Computed values

Q: What does DFT-r2SCAN give for La3Pt2Au3 [Cmcm]?
A: The 5d-projected local density of states at the Fermi level per eV per lanthanum atom is 0.71, the 4f-projected local density of states at the Fermi level per eV per lanthanum atom is 0.074, the 5d-projected local density of states at the Fermi level per eV per platinum atom is 0.13 and the 5d-projected local density of states at the Fermi level per eV per gold atom is 0.050.

Q: What does DFT-r2SCAN give for CaPtGa2 [Cmcm, orthorhombic]?
A: The 3d-projected local density of states at the Fermi level per eV per calcium atom is 0.34, the 5d-projected local density of states at the Fermi level per eV per platinum atom is 0.23, the 4s-projected local density of states at the Fermi level per eV per gallium atom is 0.055 and the 4p-projected local density of states at the Fermi level per eV per gallium atom is 0.43.

Q: What does DFT-r2SCAN give for WMnAl2 [P4mm, tetragonal]?
A: The 5d-projected local density of states at the Fermi level per eV per tungsten atom is 0.40, the 3d-projected local density of states at the Fermi level per eV per manganese atom is 0.42 and the 3p-projected local density of states at the Fermi level per eV per aluminum atom is 0.042.

Task: estimate the DFT-r2SCAN result for LaYAgIn [F-43m, cubic].
Answer: 5d-projected local density of states at the Fermi level per eV per lanthanum atom 1.27, 4f-projected local density of states at the Fermi level per eV per lanthanum atom 0.072, 4d-projected local density of states at the Fermi level per eV per yttrium atom 1.25, 4d-projected local density of states at the Fermi level per eV per silver atom 0.094, 5s-projected local density of states at the Fermi level per eV per indium atom 0.028 and 5p-projected local density of states at the Fermi level per eV per indium atom 0.15

Q: What does DFT-r2SCAN give for LaNiC [P-1, triclinic]?
A: The 5d-projected local density of states at the Fermi level per eV per lanthanum atom is 0.73, the 4f-projected local density of states at the Fermi level per eV per lanthanum atom is 0.086, the 3d-projected local density of states at the Fermi level per eV per nickel atom is 0.41 and the 2p-projected local density of states at the Fermi level per eV per carbon atom is 0.19.

Q: What does DFT-r2SCAN give for Ag4Au2In3 [P-1, triclinic]?
A: The 4d-projected local density of states at the Fermi level per eV per silver atom is 0.044, the 5d-projected local density of states at the Fermi level per eV per gold atom is 0.073, the 5s-projected local density of states at the Fermi level per eV per indium atom is 0.12 and the 5p-projected local density of states at the Fermi level per eV per indium atom is 0.35.

Task: estimate the DFT-r2SCAN result for ScZrZn [I4mm, tetragonal].
Answer: 3d-projected local density of states at the Fermi level per eV per scandium atom 1.10, 4d-projected local density of states at the Fermi level per eV per zirconium atom 1.32 and 3d-projected local density of states at the Fermi level per eV per zinc atom 0.012

Task: estimate the DFT-r2SCAN result for La3Ag4Sn2Ge2 [Immm, orthorhombic].
Answer: 4p-projected local density of states at the Fermi level per eV per germanium atom 0.12

Q: What does DFT-r2SCAN give for Ti3Al5 [I4/mmm, tetragonal]?
A: The 3d-projected local density of states at the Fermi level per eV per titanium atom is 1.06 and the 3p-projected local density of states at the Fermi level per eV per aluminum atom is 0.15.

Task: estimate the r2SCAN+rVV10 result for La8Bi3Te4Se [R-3m, rhombohedral].
Answer: 4p-projected local density of states at the Fermi level per eV per selenium atom 0.035

Q: What does DFT-r2SCAN give for Ni2Ru4Pt3 [C2/m, monoclinic]?
A: The 3d-projected local density of states at the Fermi level per eV per nickel atom is 0.96, the 4d-projected local density of states at the Fermi level per eV per ruthenium atom is 0.95 and the 5d-projected local density of states at the Fermi level per eV per platinum atom is 0.51.

Task: estimate the DFT-r2SCAN result for LaRuGa2 [P2_1/m, monoclinic].
Answer: 5d-projected local density of states at the Fermi level per eV per lanthanum atom 0.28, 4f-projected local density of states at the Fermi level per eV per lanthanum atom 0.073, 4d-projected local density of states at the Fermi level per eV per ruthenium atom 0.61, 4s-projected local density of states at the Fermi level per eV per gallium atom 0.026 and 4p-projected local density of states at the Fermi level per eV per gallium atom 0.24

Task: estimate the DFT-r2SCAN result for Y3MgIr2PdZn2 [Amm2, orthorhombic].
Answer: 4d-projected local density of states at the Fermi level per eV per yttrium atom 0.85, 5d-projected local density of states at the Fermi level per eV per iridium atom 0.40, 4d-projected local density of states at the Fermi level per eV per palladium atom 0.12 and 3d-projected local density of states at the Fermi level per eV per zinc atom 0.010

Task: estimate the DFT-r2SCAN result for Pd8GaGe2 [C2/m].
Answer: 4d-projected local density of states at the Fermi level per eV per palladium atom 0.28, 4s-projected local density of states at the Fermi level per eV per gallium atom 0.066, 4p-projected local density of states at the Fermi level per eV per gallium atom 0.44, 4s-projected local density of states at the Fermi level per eV per germanium atom 0.10 and 4p-projected local density of states at the Fermi level per eV per germanium atom 0.41

Q: What does DFT-r2SCAN give for La2FeGe2 [C2/m, monoclinic]?
A: The 5d-projected local density of states at the Fermi level per eV per lanthanum atom is 0.34, the 4f-projected local density of states at the Fermi level per eV per lanthanum atom is 0.045, the 3d-projected local density of states at the Fermi level per eV per iron atom is 0.64, the 4s-projected local density of states at the Fermi level per eV per germanium atom is 0.008 and the 4p-projected local density of states at the Fermi level per eV per germanium atom is 0.095.

Task: estimate the DFT-r2SCAN result for Zn2Ga2Bi [I4/mmm, tetragonal].
Answer: 3d-projected local density of states at the Fermi level per eV per zinc atom 0.010, 4s-projected local density of states at the Fermi level per eV per gallium atom 0.10, 4p-projected local density of states at the Fermi level per eV per gallium atom 0.28, 6s-projected local density of states at the Fermi level per eV per bismuth atom 0.022 and 6p-projected local density of states at the Fermi level per eV per bismuth atom 0.51

Q: What does DFT-r2SCAN give for PdCuZn2 [P4/mmm, tetragonal]?
A: The 4d-projected local density of states at the Fermi level per eV per palladium atom is 0.23, the 3d-projected local density of states at the Fermi level per eV per copper atom is 0.12 and the 3d-projected local density of states at the Fermi level per eV per zinc atom is 0.008.

Task: estimate the DFT-r2SCAN result for Mg4Ir2InGe [P-6m2, hexagonal].
Answer: 5d-projected local density of states at the Fermi level per eV per iridium atom 0.67, 5s-projected local density of states at the Fermi level per eV per indium atom 0.068, 5p-projected local density of states at the Fermi level per eV per indium atom 0.87, 4s-projected local density of states at the Fermi level per eV per germanium atom 0.057 and 4p-projected local density of states at the Fermi level per eV per germanium atom 0.75

Task: estimate the DFT-r2SCAN result for Sc2MnAg [P4/mmm, tetragonal].
Answer: 3d-projected local density of states at the Fermi level per eV per scandium atom 1.00, 3d-projected local density of states at the Fermi level per eV per manganese atom 0.54 and 4d-projected local density of states at the Fermi level per eV per silver atom 0.083

Q: What does r2SCAN+rVV10 give for CeAg3Br2Cl6 [C2/m]?
A: The 4d-projected local density of states at the Fermi level per eV per silver atom is 0.80, the 5d-projected local density of states at the Fermi level per eV per cerium atom is 0.076, the 4f-projected local density of states at the Fermi level per eV per cerium atom is 0.45, the 4p-projected local density of states at the Fermi level per eV per bromine atom is 1.29 and the 3p-projected local density of states at the Fermi level per eV per chlorine atom is 0.20.

Task: estimate the DFT-r2SCAN result for Sc5Si4 [Pnma, orthorhombic].
Answer: 3d-projected local density of states at the Fermi level per eV per scandium atom 1.09 and 3p-projected local density of states at the Fermi level per eV per silicon atom 0.18

Q: What does DFT-r2SCAN give for Ca5Pd3 [I4/mcm, tetragonal]?
A: The 3d-projected local density of states at the Fermi level per eV per calcium atom is 0.39 and the 4d-projected local density of states at the Fermi level per eV per palladium atom is 0.097.

Task: estimate the DFT-r2SCAN result for Zr5Pb3Sb [P6_3/mcm, hexagonal].
Answer: 4d-projected local density of states at the Fermi level per eV per zirconium atom 0.63, 6s-projected local density of states at the Fermi level per eV per lead atom 0.004, 6p-projected local density of states at the Fermi level per eV per lead atom 0.081, 5s-projected local density of states at the Fermi level per eV per antimony atom 0.008 and 5p-projected local density of states at the Fermi level per eV per antimony atom 0.15

Q: What does DFT-r2SCAN give for SmAgPb [P63mc]?
A: The 5d-projected local density of states at the Fermi level per eV per samarium atom is 0.26, the 4d-projected local density of states at the Fermi level per eV per silver atom is 0.021, the 6s-projected local density of states at the Fermi level per eV per lead atom is 0.003 and the 6p-projected local density of states at the Fermi level per eV per lead atom is 0.075.

Task: estimate the DFT-r2SCAN result for Ba2LaF8 [I4/mmm, tetragonal].
Answer: 5d-projected local density of states at the Fermi level per eV per barium atom 0.018, 5d-projected local density of states at the Fermi level per eV per lanthanum atom 0.029, 4f-projected local density of states at the Fermi level per eV per lanthanum atom 0.011 and 2p-projected local density of states at the Fermi level per eV per fluorine atom 0.66

Task: estimate the DFT-r2SCAN result for TiNbFe4 [F-43m, cubic].
Answer: 3d-projected local density of states at the Fermi level per eV per titanium atom 0.89, 4d-projected local density of states at the Fermi level per eV per niobium atom 1.18 and 3d-projected local density of states at the Fermi level per eV per iron atom 0.57

Task: estimate the r2SCAN+rVV10 result for PtAu2In2Bi2 [C2/m, monoclinic].
Answer: 5d-projected local density of states at the Fermi level per eV per platinum atom 0.18, 5d-projected local density of states at the Fermi level per eV per gold atom 0.079, 5s-projected local density of states at the Fermi level per eV per indium atom 0.11, 5p-projected local density of states at the Fermi level per eV per indium atom 0.29, 6s-projected local density of states at the Fermi level per eV per bismuth atom 0.036 and 6p-projected local density of states at the Fermi level per eV per bismuth atom 0.39

Task: estimate the r2SCAN+rVV10 result for SrY4Se6 [Cmcm, orthorhombic].
Answer: 4d-projected local density of states at the Fermi level per eV per strontium atom 0.064, 4d-projected local density of states at the Fermi level per eV per yttrium atom 0.65 and 4p-projected local density of states at the Fermi level per eV per selenium atom 0.061

Task: estimate the DFT-r2SCAN result for HoBe13 [Fm-3c].
Answer: 5d-projected local density of states at the Fermi level per eV per holmium atom 0.56

Task: estimate the r2SCAN+U result for Bi4CoFe3O8(AsO4)4 [P-1].
Answer: 6s-projected local density of states at the Fermi level per eV per bismuth atom 0.24, 6p-projected local density of states at the Fermi level per eV per bismuth atom 0.052, 3d-projected local density of states at the Fermi level per eV per cobalt atom 0.054, 3d-projected local density of states at the Fermi level per eV per iron atom 0.080, 4s-projected local density of states at the Fermi level per eV per arsenic atom 0.004 and 4p-projected local density of states at the Fermi level per eV per arsenic atom 0.006

Q: What does DFT-r2SCAN give for Y3Mg2Ir2PtZn [Amm2, orthorhombic]?
A: The 4d-projected local density of states at the Fermi level per eV per yttrium atom is 0.80, the 5d-projected local density of states at the Fermi level per eV per iridium atom is 0.38, the 5d-projected local density of states at the Fermi level per eV per platinum atom is 0.14 and the 3d-projected local density of states at the Fermi level per eV per zinc atom is 0.009.

Q: What does DFT-r2SCAN give for VPd5Au4 [P4/mmm, tetragonal]?
A: The 3d-projected local density of states at the Fermi level per eV per vanadium atom is 1.68, the 4d-projected local density of states at the Fermi level per eV per palladium atom is 0.56 and the 5d-projected local density of states at the Fermi level per eV per gold atom is 0.13.